{"compound": "Ga2Zn7Ag2", "space_group": "C2/m", "method": "DFT (r2SCAN)", "mean Bader basin volume (Ag) [Å³]": 18.1, "mean Bader basin volume (Zn) [Å³]": 15.1, "mean Bader basin volume (Ga) [Å³]": 16.8}
{"compound": "Bi6Ca4O13", "space_group": "Amm2", "method": "DFT (r2SCAN)", "gap slope with pressure [meV/GPa]": -17.7, "calculated gap slope with log volume [eV]": 1.11, "hydrostatic bulk modulus [GPa]": 62.5}
{"compound": "CoMgSrF6", "space_group": "P-31c", "system": "(10-11) slab, top layer F, then SrF (out of SrF2) and Co, from the bulk band edges", "method": "r2SCAN+U", "surface ionization energy [eV]": 6.13}
{"compound": "Y3Si2O8Cl", "space_group": "Pnma", "system": "(010) surface, ending in O over YO, from the bulk band edges", "method": "hybrid DFT (HSE06)", "surface electron affinity [eV]": 2.21}
{"compound": "ZrHf3O8", "space_group": "I-42m", "method": "hybrid DFT (HSE06)", "calculated least direct gap [eV]": 6.19, "calculated band gap with spin-orbit coupling [eV]": 6.16, "calculated least direct gap with spin-orbit coupling [eV]": 6.20}
{"compound": "Fe2BiLaO6", "space_group": "R3", "method": "hybrid DFT (HSE06)", "formation energy [eV per atom]": -2.06}
{"compound": "Nb", "space_group": "Fd-3m", "measured": "Nb (Im-3m): shear modulus = 37.2 GPa (293 K), longitudinal speed of sound = 4.92 km/s (polycrystal, 293 K), transverse speed of sound = 2.1 km/s (polycrystal, 293 K); Nb (bcc, Im-3m): Young's modulus = 105 GPa (298 K), Poisson's ratio = 0.397", "method": "PET-OMAD-S (machine-learned potential)", "shear modulus (Hill average) [GPa]": 25.10, "Young's modulus (Hill average) [GPa]": 71.55, "energy relative to the bcc structure [meV/atom]": 191.4, "Poisson's ratio (Hill average)": 0.425, "longitudinal speed of sound in a polycrystal [km/s]": 4.770, "transverse speed of sound in a polycrystal [km/s]": 1.723}
{"compound": "VInO4", "space_group": "Cmcm", "method": "WC", "remark": "doubtful: it includes the strain energy of another functional's geometry", "formation energy [eV per atom]": -2.10}
{"compound": "In2S3", "space_group": "Imm2", "method": "r2SCAN+rVV10", "electron density of states mass [m_e]": 0.21, "effective density of conduction states at 300 K [per cm³]": 2.4e+18, "distance to the next conduction band [eV]": 2.02, "hole mass [m_e]": 1.2, "hole density of states mass [m_e]": 2.2, "effective density of valence states at 300 K [per cm³]": 8.3e+19}
{"compound": "Cu6Ge", "space_group": "R-3m", "system": "at 6 GPa", "method": "DFT (r2SCAN)", "volume [Å³ per atom]": 11.6}
{"compound": "NiTc3", "space_group": "I4/mmm", "method": "DFT (r2SCAN)", "formation energy [eV per atom]": 0.02}
{"compound": "Nb3Pt/AlAs(110) interface", "method": "r2SCAN with HSE06 band edges", "remark": "this method failed its lab check", "electron barrier [eV]": 0.57, "hole barrier [eV]": 1.42}